DFT results

## Ca₂Ge₂Pd₃ in C2/m, #12
r2SCAN results
volume: 19.6 Å3/atom

## AgNb₂ in P4/nmm, #129
LDA results
volume: 16.9 Å3/atom

## Ba4ZnN in I41/a
r2SCAN results
volume: 42.5 Å3/atom

## Fe₃MnP₂ in Pm, #6
r2SCAN results
volume: 11.3 Å3/atom

## Al₇Pd₂Y₃ in R3̄m, #166, +2% strain applied along the [0001] axis
rMS-RPBEl results
volume: 19.3 Å3/atom

## In₄NSb₃ in P3m1, #156
r2SCAN results
volume: 30.0 Å3/atom

## TiNbCo2Si2 in Cm
PBEsol results
volume: 14.5 Å3/atom

## Cl₆KNaPu in Cm, #8
PBEsol results
volume: 28.9 Å3/atom